DFT results

According to PET-OMat-S (machine-learned potential), CaIrSn [P4/nmm, no. 129] ((001)-plane biaxial strain: -1.5%) has a lowest optical phonon at the zone centre (negative if imaginary) of 81.46 cm⁻¹.
At the HSE06 level, K2Co(CO3)2·4H2O [P21/c, no. 14] shows a calculated least direct gap of 5.00 eV.
According to HSE06, substitutional tin adjacent to substitutional boron in germanium (Ge) has a binding energy (positive if they attract) (Fermi level at the valence band's top) of 0.14 eV, a binding energy (positive if they attract) (Fermi level at mid-gap) of 0.14 eV, a binding energy (positive if they attract) (Fermi level at the conduction band's bottom) of 0.14 eV and a binding energy (positive if they attract) (between neutral defects) of 0.14 eV.
According to LDA, Hf3ZrC [Pm-3m, no. 221] has a volume of 18.1 Å³/atom.
According to r²SCAN, PaMn2Si2C [P4/mmm, no. 123] has a states at the Fermi level of 0.59 per eV per atom.
At the HSE06 level, CaMg2TeO6 [R3, no. 146] shows a calculated band gap of 5.00 eV.
According to r²SCAN, ZrB12H12 [C2/c, no. 15] has a mean electron effective mass of 0.86 m_e.
At the r²SCAN level, ScNi2Ga on c-BN(001) shows an interface energy of 2.86 J/m².
According to r2SCAN+U, LiBiMnF6 [P-31c, no. 163] has a mean electron effective mass of 0.95 m_e.
According to rev-vdW-DF2, Cu3Al2InSe6 [C2, no. 5] (remark: doubtful: it includes the strain energy of another functional's geometry) has an energy of mixing from CuAlSe2 and CuInSe2 in the P-4m2 structure of -8.227 meV/atom.
According to PBEsol, LuMoFe [Imma] has a volume of 16.4 Å³/atom.
At the PET-MAD-S 1.6 (machine-learned potential) level, pyrite FeS2 [Pa-3] (at 10 GPa) shows a mean lattice thermal conductivity at 300 K of 52.81 W/(m K) and a mean lattice thermal conductivity at 300 K with a single isotope of each element of 56.16 W/(m K). When FeS2 (Pa-3) at ambient pressure is measured, the thermal conductivity is 38 W/(m K) (273 K).
According to r2SCAN+rVV10, Ba6Pt2AsI3 [C2/m, no. 12] has an electrons per atom (filled shells, As 4p) of 5.0, a band centre from the Fermi level (filled shells, As 4p) of -1.99 eV, an electrons per atom (filled shells, I 5p) of 5.7 and a band centre from the Fermi level (filled shells, I 5p) of -4.98 eV.
According to rVV10, C5H8O3S2 [P21/c, no. 14] (at 1 GPa) has a hole mass (harmonic mean over directions) of 3.351 m_e.
According to r²SCAN, Ir8Pt2Be3Ga7 [P4mm, no. 99] has a formation energy of -0.52 eV/atom.
According to r2SCAN+U, Ni2PdF6 [P-31m] (at 600 K) has a lattice thermal conductivity (a) of 4.8 W/(m K), a lattice thermal conductivity (b) of 4.8 W/(m K) and a lattice thermal conductivity (c) of 3.9 W/(m K).
According to SevenNet-l3i5 (machine-learned potential), ordered SnSe0.25S0.75Te [Cm, no. 8] (remark: doubtful: it includes the strain energy of another functional's geometry) has a formation energy of -0.19 eV/atom.
According to r²SCAN, the (11-1) baddeleyite titania surface has a surface ionization energy of 7.37 eV. When TiO2 (phase not stated) is measured, the surface ionisation energy is 7.3 eV.
At the r2SCAN+rVV10 level, K3NaU3S8 [R-3m, no. 166] shows a calculated band gap of 0.53 eV.
At the r2SCAN + SOC level, n-type carriers in ordered CdTe0.5S0.5 [R3m, no. 160] (remark: The undoped crystal's own electrons and holes change the coefficient by 10 μV/K or more up to 10¹⁸ per cm³ at 600 K and up to 10¹⁹ at 900 K, and the second set's often at heavier doping and lower temperature too. Those values hang on the gap, and on giving electrons and holes the same relaxation time. r2SCAN usually makes a gap too narrow. HSE06 gives these bands a gap of 0.59 eV) shows a Seebeck coefficient at 300 K (doping 1e+18 per cm³) of -214 μV/K, a Seebeck coefficient at 300 K (doping 1e+19 per cm³) of -79 μV/K and a Seebeck coefficient at 300 K (doping 1e+20 per cm³) of -26 μV/K.
At the r2SCAN+rVV10 level, LaInO [P4/nmm, no. 129] shows a shear modulus of 16 GPa and a Young's modulus of 44 GPa.
According to r2SCAN+rVV10 shifted to the HSE06 gap, Pb6Se5S [C2/m, no. 12] has a calculated onset above band gap of 0.21 eV, an onset of direct absorption at 10 per μm of 1.79 eV, a direct absorption at 589 nm of 20 per μm and an efficiency of an ideal solar cell 0.5 μm thick by direct absorption of 21.1 %.
According to r²SCAN, CuCr5Se8 [F-43m, no. 216] (ε_biax = +2.4% in the (001) plane, all other strains zero) has a net magnetic moment of 1.07 μB/atom.
At the LDA level, Co2PtNiSi2 [P-4m2, no. 115] shows a formation energy of -0.47 eV/atom.
According to r²SCAN, CrAsTe [P213, no. 198] (remark: without LO-TO splitting) has a highest zone-center phonon frequency of 254 cm-1.
At the r2SCAN+U level, LiVF3 [R3c, no. 161] shows a mean Bader charge (Li) of 0.92 e, a mean Bader charge (V) of 1.62 e and a mean Bader charge (F) of -0.84 e.
According to PBEsol, Se substituting for As (4-fold site) in Ca2AgCu4As3 [C222] (1 in 9) has a density of states within about 0.4 eV of the Fermi level of 0.299 states/eV per atom.
According to r²SCAN, HfAgB [Cmcm, no. 63] (remark: metallic, and in good metals electrons carry most of the heat) has a bulk over shear modulus of 1.56, a longitudinal sound speed of 5.16 km/s, a transverse sound speed of 3.03 km/s, a mean sound speed of 3.36 km/s, a Debye temperature of 415 K and a minimum lattice thermal conductivity of 1.1 W/(m K).
At the r²SCAN level, BaAg2SbAs [P4/mmm] (2 + 2 superlattice) shows a volume of 25.7 Å³/atom.
According to r²SCAN, Hf4Si3AsTe4 [P-42m, no. 111] has a phonon-limited resistivity at 300 K of 17.8 μΩ cm.
According to r²SCAN, WFe4Al5 [P4/mmm, no. 123] has a sizes of spin moments (with spin-orbit coupling, Fe) of 2.42 μB.
According to PBEsol, Cs3Na6SbAs2O12 [I222] has a calculated band gap of 2.85 eV.